formula, symmetry, theory, result
TiNbIr6, P4/mmm, DFT-r2SCAN, unit cell volume (Z = 1) 116.4 Å³
La3BiO4Cl4, No. 38, DFT-r2SCAN, unit-cell volume (Z = 2) 468.5 Å³
Se, No. 152, PBE+D3, unit cell volume (3 atoms) 77.16 Å³; volume per atom 25.72 Å³
MnCo4P, No. 63, DFT-r2SCAN, unit-cell volume 267.8 Å³; number of formula units Z 4
InGa2N3, No. 156, SCAN0, conventional cell volume 149.9 Å³; number of formula units Z 2
W3Ru, No. 223, DFT-r2SCAN, volume of the unit cell (Z = 2) 123.5 Å³; volume per atom 15.44 Å³
CuSe, Fm-3m, DFT-r2SCAN, cell volume V 133.0 Å³; number of atoms in the cell 8; volume per atom 16.63 Å³
Cu2MnAl Heusler alloy, Fm-3m, RPBE, unit-cell volume 215.8 Å³; number of atoms in the cell 16; volume per atom 13.49 Å³
LuMn2Ge2, I4/mmm, DFT-r2SCAN, unit cell volume 176.2 Å³; number of formula units Z 2
La2AsF2, No. 164, DFT-r2SCAN, unit cell volume (Z = 1) 108.6 Å³
Au2Mn, C2/m, HISS, volume of the unit cell 103.5 Å³; number of atoms in the cell 6
Hf3MoAs6, No. 6, r²SCAN+rVV10, conventional cell volume 1478 Å³; number of formula units Z 8; volume per atom 18.47 Å³
Lu3Pd2Ga9, Immm, DFT-r2SCAN, cell volume V (28 atoms) 485.8 Å³; volume per atom 17.35 Å³
CaTaNO2, P4mm, DFT-PBEsol, volume of the conventional unit cell 65.32 Å³; number of atoms in the cell 5
Cs2SnI6, No. 225, PET-MAD-S 1.6 (machine-learned potential), cell volume 1617 Å³; number of atoms in the cell 36; volume per atom 44.93 Å³
Fe2Cu, No. 12, DFT-r2SCAN, unit-cell volume (24 atoms) 280.6 Å³
perovskite SrRhO3, No. 62, DFT-r2SCAN, unit-cell volume 242.8 Å³; number of formula units Z 4
BAsS4, No. 82, DFT-r2SCAN, cell volume (12 atoms) 247.2 Å³
Sc4Se3STe2, No. 5, DFT (LDA), conventional cell volume 492.9 Å³; number of formula units Z 2
ordered ScAs0.5P0.5, No. 194, DFT-r2SCAN, conventional cell volume (8 atoms) 159.4 Å³
Nb3WSi2C6, No. 156, MACE-MPA-0 (machine-learned potential), volume of the conventional unit cell 152.9 Å³; number of atoms in the cell 12; volume per atom 12.74 Å³
Rh2ZrSn, I4/mmm, DFT-r2SCAN, conventional cell volume (8 atoms) 135.4 Å³; volume per atom 16.93 Å³
ZrVNi2Si4, No. 99, PET-OMat-S (machine-learned potential), cell volume (Z = 1) 110.6 Å³
NaCuNpBr6, No. 163, r²SCAN+U+rVV10, unit-cell volume 525.6 Å³; number of formula units Z 2
chalcopyrite ZnSiAs2, -, DFT-PBEsol, unit-cell volume (Z = 4) 340.5 Å³
cubic perovskite YAlO3, Pm-3m, DFT-PBEsol, unit cell volume (Z = 1) 49.49 Å³
Pt5Pd, No. 10, DFT-r2SCAN, unit-cell volume 91.23 Å³; number of formula units Z 1
Li2HgSiS2Se2, No. 40, DFT-PBEsol, conventional cell volume (32 atoms) 712.5 Å³
CuGaOSe, No. 160, MACE-MPA-0 (machine-learned potential), unit cell volume (hexagonal axes) 205.0 Å³; number of formula units Z 3
Nb4GaC3, No. 194, r²SCAN+rVV10, unit-cell volume (Z = 2) 204.8 Å³; volume per atom 12.80 Å³
Pb3SSe2, C2/m, DFT-HSE06, cell volume V 341.1 Å³; number of atoms in the cell 12
In2S3, No. 141, PET-MAD-S 1.6 (machine-learned potential), unit cell volume 1915 Å³; number of atoms in the cell 80